Calculated properties

Cl₄F₂PtRb₂ (I4/mmm, #139)
functional: r²SCAN+rVV10
Cl NQCC (absolute value): 50.9 MHz
highest nuclear quadrupole resonance frequency of chlorine: 25.5 MHz
EFG tensor eigenvalue Vzz for F: 22.3 ×10²¹ V/m²
EFG asymmetry (F): 0.00

Ag₃FrS₂ (P-3m1, #164)
functional: r²SCAN+rVV10
S NQCC (absolute value): 6.87 MHz
highest nuclear quadrupole resonance frequency of sulfur: 3.43 MHz

C4H6ClN3Zn (P21/c)
functional: r²SCAN+rVV10
Cl NQCC (absolute value): 24.9 MHz
highest nuclear quadrupole resonance frequency of chlorine: 12.5 MHz

AlCu₅Ga₂ (I4/mmm, #139)
functional: DFT-r2SCAN
Al NQCC (absolute value): 1.03 MHz
highest nuclear quadrupole resonance frequency of aluminum: 0.308 MHz

C₃H₅N₂NaO₄S (P2₁/c, #14)
functional: r²SCAN+rVV10
S NQCC (absolute value): 0.953 MHz
highest nuclear quadrupole resonance frequency of sulfur: 0.502 MHz

Zr6CoAl2 (P-62m)
functional: DFT-r2SCAN
Al NQCC (absolute value): 10.4 MHz
highest nuclear quadrupole resonance frequency of aluminum: 3.12 MHz

CaGa₂IrPd (P4/nmm, #129)
functional: DFT-r2SCAN
Pd NQCC (absolute value): 99.7 MHz
highest nuclear quadrupole resonance frequency of palladium: 29.9 MHz

InPd₂Zr₂ (P4₂/mnm, #136)
functional: DFT-r2SCAN
In NQCC (absolute value): 187 MHz
highest nuclear quadrupole resonance frequency of indium: 31.1 MHz

AlF₇Na₂Zn (Imma, #74)
functional: DFT-r2SCAN
Al NQCC (absolute value): 2.04 MHz
highest nuclear quadrupole resonance frequency of aluminum: 0.604 MHz

Al₂PdTi₃ (Cmmm, #65)
functional: DFT-r2SCAN
Al NQCC (absolute value): 7.77 MHz
highest nuclear quadrupole resonance frequency of aluminum: 2.33 MHz

GaNiSrZn₂ (P4/mmm, #123)
functional: DFT-r2SCAN
Ni NQCC (absolute value): 3.37 MHz
highest nuclear quadrupole resonance frequency of nickel: 1.68 MHz
EFG tensor eigenvalue Vzz for Zn: -10.9 ×10²¹ V/m²
EFG asymmetry (Zn): 0.02
Zn NQCC (absolute value): 32.2 MHz
highest nuclear quadrupole resonance frequency of zinc: 9.66 MHz

C₉H₉ClCuN₅ (P-1, #2)
functional: r²SCAN+rVV10
Cl NQCC (absolute value): 18.2 MHz
highest nuclear quadrupole resonance frequency of chlorine: 9.18 MHz

AlGeTa (F222, #22)
functional: DFT-r2SCAN
Ge NQCC (absolute value): 41.6 MHz
highest nuclear quadrupole resonance frequency of germanium: 6.86 MHz

CrHfO₆Pt (P4₂nm, #102)
functional: DFT-r2SCAN
Hf NQCC (absolute value): 1119 MHz
highest nuclear quadrupole resonance frequency of hafnium: 233 MHz

Sr2NiRuO6 (P4/mnc)
functional: r²SCAN+U
Ni NQCC (absolute value): 3.26 MHz
highest nuclear quadrupole resonance frequency of nickel: 1.63 MHz
EFG tensor eigenvalue Vzz for Ru: -0.61 ×10²¹ V/m²
EFG asymmetry (Ru): 0.00
Ru NQCC (absolute value): 6.84 MHz
highest nuclear quadrupole resonance frequency of ruthenium: 2.05 MHz

O₆TaTiV (P4₂nm, #102)
functional: r²SCAN+U
Ta NQCC (absolute value): 860 MHz
highest nuclear quadrupole resonance frequency of tantalum: 167 MHz
EFG tensor eigenvalue Vzz for V: -7.82 ×10²¹ V/m²
EFG asymmetry (V): 0.08
V NQCC (absolute value): 9.83 MHz
highest nuclear quadrupole resonance frequency of vanadium: 2.11 MHz